First-principles data

Mg2GeO4 (space group Fd-3m), Mg vacancy, in the growth that favours it most
functional: r²SCAN with HSE06 band edges
remark: further charges may be stable
energy of formation for net charge -1 with the electron chemical potential at the VBM: 5.60 eV
energy of formation for net charge -2 with the electron chemical potential at the VBM: 8.10 eV

cubic platinum diarsenide (space group Pa-3), nitrogen at the arsenic position (N_As), defect formation energy minimized over growth conditions
functional: r²SCAN with HSE06 band edges
energy of formation for net charge 0 with the electron chemical potential at the VBM: 3.33 eV

orthorhombic barium silicide, germanium at the silicon position (Ge_Si), 4c site at fractional coordinates (0.41, 0.25, 0.59), growth optimized for forming this defect
functional: r²SCAN with HSE06 band edges
energy of formation for net charge +2 with the electron chemical potential at the VBM: 0.35 eV
energy of formation for net charge +1 with the electron chemical potential at the VBM: 0.09 eV
energy of formation for net charge 0 with the electron chemical potential at the VBM: 0.06 eV
energy of formation for net charge -1 with the electron chemical potential at the VBM: 1.53 eV

monoclinic CuNbO3 (space group P2_1/c), carbon at the oxygen position (C_O), Wyck. 4e, frac. coords 0.05 0.06 0.81, defect's lowest-energy growth limit
functional: r²SCAN with HSE06 band edges
energy of formation for net charge +2 with the electron chemical potential at the VBM: 4.62 eV
energy of formation for net charge +1 with the electron chemical potential at the VBM: 5.64 eV
energy of formation for net charge 0 with the electron chemical potential at the VBM: 5.59 eV
energy of formation for net charge -1 with the electron chemical potential at the VBM: 6.81 eV
energy of formation for net charge -2 with the electron chemical potential at the VBM: 8.23 eV

tetragonal thulium oxide iodide (space group P4/nmm), oxygen self-interstitial (O_i), defect formation energy minimized over growth conditions
functional: r²SCAN+rVV10 with HSE06 band edges
remark: further charges may be stable
energy of formation for net charge 0 with the electron chemical potential at the VBM: 3.40 eV
energy of formation for net charge -1 with the electron chemical potential at the VBM: 5.64 eV
energy of formation for net charge -2 with the electron chemical potential at the VBM: 8.54 eV

triclinic C18H12Lu2O14 (space group P-1), nitrogen at the oxygen position (N_O), Wyckoff 2i, x = 0.03, y = 0.54, z = 0.62, at equilibrium with the decomposition phases
functional: r²SCAN+rVV10 with HSE06 band edges
energy of formation for net charge 0 with the electron chemical potential at the VBM: 3.19 eV
energy of formation for net charge -1 with the electron chemical potential at the VBM: 5.93 eV

wurtzite zinc(II) selenide (space group P6_3mc), nitrogen at the selenium position (N_Se), defect formation energy minimized over growth conditions
functional: r²SCAN with HSE06 band edges
energy of formation for net charge +1 with the electron chemical potential at the VBM: 3.26 eV
energy of formation for net charge 0 with the electron chemical potential at the VBM: 2.79 eV
energy of formation for net charge -1 with the electron chemical potential at the VBM: 2.90 eV

cubic Bi4Cu3La3 (space group I-43d), erbium at the lanthanum position (Er_La), defect formation energy minimized over growth conditions
functional: r²SCAN+rVV10 with HSE06 band edges
energy of formation for net charge 0 with the electron chemical potential at the VBM: 0.31 eV

monoclinic LaO6Y3 (space group C2), fluorine at the oxygen position (F_O), 4c site at fractional coordinates (0.16, 0.41, 0.02), growth optimized for forming this defect
functional: r²SCAN with HSE06 band edges
remark: further charges may be stable
energy of formation for net charge +1 with the electron chemical potential at the VBM: -3.80 eV

ScPSe3S (space group P-1), interstitial Sc, in the growth that favours it most
functional: r²SCAN+rVV10 with HSE06 band edges
energy of formation for net charge +3 with the electron chemical potential at the VBM: 0.34 eV
energy of formation for net charge +2 with the electron chemical potential at the VBM: 1.02 eV
energy of formation for net charge +1 with the electron chemical potential at the VBM: 1.79 eV
energy of formation for net charge 0 with the electron chemical potential at the VBM: 3.65 eV

triclinic B2O5Pb2 (space group P1), chlorine at the oxygen position (Cl_O), Wyckoff position 1a at (0.9, 0.43, 0.41), chemical potentials most favourable to the defect
functional: r²SCAN with HSE06 band edges
energy of formation for net charge +1 with the electron chemical potential at the VBM: -1.17 eV
energy of formation for net charge -1 with the electron chemical potential at the VBM: 5.40 eV

cubic gallium(III) antimonide, antimony-on-gallium antisite defect (Sb_Ga), defect formation energy minimized over growth conditions
functional: r²SCAN+rVV10 with HSE06 band edges
energy of formation for net charge +2 with the electron chemical potential at the VBM: 0.88 eV
energy of formation for net charge +1 with the electron chemical potential at the VBM: 1.13 eV
energy of formation for net charge 0 with the electron chemical potential at the VBM: 1.83 eV
energy of formation for net charge -1 with the electron chemical potential at the VBM: 3.10 eV
energy of formation for net charge -2 with the electron chemical potential at the VBM: 3.96 eV
energy of formation for net charge -3 with the electron chemical potential at the VBM: 5.29 eV

Zr3N4 (space group Pnma), Ta on Zr's site, site 4c at 0.07 0.25 0.12, in equilibrium with the phases into which the crystal would decompose
functional: r²SCAN with HSE06 band edges
remark: further charges may be stable
energy of formation for net charge +1 with the electron chemical potential at the VBM: -1.54 eV

LN-type zinc metatitanate, aluminum at the zinc position (Al_Zn), defect formation energy minimized over growth conditions
functional: r²SCAN with HSE06 band edges
remark: further charges may be stable
energy of formation for net charge +1 with the electron chemical potential at the VBM: -2.94 eV

beta-calcium tetraborate, beryllium at the boron position (Be_B), Wyckoff position 4b at (0.25, 0.82, 0.02), most favourable chemical potential limit for the defect
functional: r²SCAN with HSE06 band edges
remark: further charges may be stable
energy of formation for net charge 0 with the electron chemical potential at the VBM: 1.53 eV
energy of formation for net charge -1 with the electron chemical potential at the VBM: 3.30 eV

monoclinic Ba2F2O9Ti4 (space group C2/m), missing oxygen atom (v_O), Wyckoff position 2a at (0, 0, 0), chemical potentials most favourable to the defect
functional: r²SCAN with HSE06 band edges
remark: further charges may be stable
energy of formation for net charge +2 with the electron chemical potential at the VBM: -5.47 eV

orthorhombic AsCdNa (space group Pnma), cadmium-on-sodium antisite defect (Cd_Na), defect formation energy minimized over growth conditions
functional: r²SCAN with HSE06 band edges
energy of formation for net charge +1 with the electron chemical potential at the VBM: 0.11 eV
energy of formation for net charge 0 with the electron chemical potential at the VBM: 0.34 eV

rhombohedral AsCdGaS (space group R3m), missing arsenic atom (v_As), defect formation energy minimized over growth conditions
functional: r²SCAN with HSE06 band edges
remark: further charges may be stable
energy of formation for net charge -3 with the electron chemical potential at the VBM: 6.70 eV

cubic IrPS (space group P2_13), oxygen at the sulfur position (O_S), defect formation energy minimized over growth conditions
functional: r²SCAN with HSE06 band edges
energy of formation for net charge 0 with the electron chemical potential at the VBM: 0.92 eV
energy of formation for net charge -1 with the electron chemical potential at the VBM: 3.69 eV

trigonal carborundum (space group P3m1), aluminum at the silicon position (Al_Si), Wyckoff 1b, x = 1/3, y = 2/3, z = 0.2, at the chemical potential limit most favourable to the defect
functional: r²SCAN with HSE06 band edges
remark: further charges may be stable
energy of formation for net charge 0 with the electron chemical potential at the VBM: 1.77 eV
energy of formation for net charge -1 with the electron chemical potential at the VBM: 2.10 eV

monoclinic BiO6ScSr2 (space group P2_1/c), hydrogen interstitial defect (H_i), defect formation energy minimized over growth conditions
functional: r²SCAN with HSE06 band edges
remark: further charges may be stable
energy of formation for net charge +1 with the electron chemical potential at the VBM: -1.43 eV
energy of formation for net charge -1 with the electron chemical potential at the VBM: 4.42 eV

monoclinic AlCuSTe (space group Cc), magnesium at the copper position (Mg_Cu), defect formation energy minimized over growth conditions
functional: r²SCAN with HSE06 band edges
remark: further charges may be stable
energy of formation for net charge +1 with the electron chemical potential at the VBM: -0.17 eV
energy of formation for net charge 0 with the electron chemical potential at the VBM: 2.01 eV
energy of formation for net charge -1 with the electron chemical potential at the VBM: 4.04 eV

CuAlSeS (space group I212121), Al on Cu's site, in the growth that favours it most
functional: r²SCAN with HSE06 band edges
remark: further charges may be stable
energy of formation for net charge +2 with the electron chemical potential at the VBM: -0.87 eV
energy of formation for net charge 0 with the electron chemical potential at the VBM: 2.62 eV
energy of formation for net charge -1 with the electron chemical potential at the VBM: 5.14 eV
energy of formation for net charge -2 with the electron chemical potential at the VBM: 7.80 eV

rhombohedral Ca2O8Pt3 (space group R-3m), missing oxygen atom (v_O), 6c site at fractional coordinates (0, 0, 0.1), chemical potentials from the compound's predicted decomposition products
functional: r²SCAN with HSE06 band edges
remark: further charges may be stable
energy of formation for net charge 0 with the electron chemical potential at the VBM: 1.55 eV
energy of formation for net charge -1 with the electron chemical potential at the VBM: 3.19 eV
energy of formation for net charge -2 with the electron chemical potential at the VBM: 5.23 eV

orthorhombic calcium metagermanate perovskite, missing calcium atom (v_Ca), defect formation energy minimized over growth conditions
functional: r²SCAN with HSE06 band edges
energy of formation for net charge +2 with the electron chemical potential at the VBM: 2.37 eV
energy of formation for net charge +1 with the electron chemical potential at the VBM: 3.92 eV
energy of formation for net charge 0 with the electron chemical potential at the VBM: 4.93 eV
energy of formation for net charge -1 with the electron chemical potential at the VBM: 5.19 eV
energy of formation for net charge -2 with the electron chemical potential at the VBM: 6.52 eV

monoclinic B4BaBi2O10 (space group P2_1/c), beryllium at the boron position (Be_B), Wyck. 4e, frac. coords 0.2 0.13 0.66, defect's lowest-energy growth limit
functional: r²SCAN with HSE06 band edges
remark: further charges may be stable
energy of formation for net charge +1 with the electron chemical potential at the VBM: 1.48 eV
energy of formation for net charge 0 with the electron chemical potential at the VBM: 1.20 eV
energy of formation for net charge -1 with the electron chemical potential at the VBM: 2.43 eV

trigonal O6SnTi2 (space group P-31m), hydrogen interstitial defect (H_i), defect formation energy minimized over growth conditions
functional: r²SCAN with HSE06 band edges
energy of formation for net charge +1 with the electron chemical potential at the VBM: -2.58 eV
energy of formation for net charge 0 with the electron chemical potential at the VBM: 0.89 eV

rhombohedral Er3K4O8Sc (space group R-3m), chromium at the scandium position (Cr_Sc), defect formation energy minimized over growth conditions
functional: r²SCAN with HSE06 band edges
energy of formation for net charge +3 with the electron chemical potential at the VBM: -2.77 eV
energy of formation for net charge +2 with the electron chemical potential at the VBM: -2.16 eV
energy of formation for net charge +1 with the electron chemical potential at the VBM: -1.10 eV
energy of formation for net charge 0 with the electron chemical potential at the VBM: 0.63 eV
energy of formation for net charge -1 with the electron chemical potential at the VBM: 5.09 eV
energy of formation for net charge -2 with the electron chemical potential at the VBM: 10.58 eV

rhombohedral As4Cu6S12Zn3 (space group R3), aluminum at the zinc position (Al_Zn), defect formation energy minimized over growth conditions
functional: r²SCAN with HSE06 band edges
remark: further charges may be stable
energy of formation for net charge +1 with the electron chemical potential at the VBM: 0.17 eV
energy of formation for net charge 0 with the electron chemical potential at the VBM: 1.09 eV
energy of formation for net charge -1 with the electron chemical potential at the VBM: 2.00 eV

Cs3Pr2PmS6 (space group C2/m), Ba on Cs's site, site 4g at 0 0.33 0, in the growth that favours it most
functional: r²SCAN+rVV10 with HSE06 band edges
energy of formation for net charge +1 with the electron chemical potential at the VBM: -2.03 eV
energy of formation for net charge 0 with the electron chemical potential at the VBM: 0.93 eV

Li3P7 (space group P212121), P vacancy, site 4a at 0.03 0.94 0.57, in the growth that favours it most
functional: r²SCAN with HSE06 band edges
remark: further charges may be stable
energy of formation for net charge -3 with the electron chemical potential at the VBM: 7.21 eV

delafossite CuLaO2, missing lanthanum atom (v_La), defect formation energy minimized over growth conditions
functional: r²SCAN with HSE06 band edges
energy of formation for net charge -3 with the electron chemical potential at the VBM: 8.23 eV